DFT results

[PBE+U] MnCuAs₂O₇ [C2, no. 5]: conventional cell volume = 285.3 Å³, number of formula units Z = 2